First-principles data

Al5N2P2As (R3m), -1% uniaxial strain along [1-100] by r²SCAN (remark: without LO-TO splitting) => ω_max(Γ) 725 cm⁻¹